When CdMgTe2 (R3m) is calculated with DFT-r2SCAN, the unit-cell volume (hexagonal axes) is 414.1 Å³ and the number of formula units Z is 3.